First-principles data

- Fr2ZrSe3 (space group Cmcm): r2SCAN+rVV10 unit cell volume 916.1 Å³, number of formula units Z 4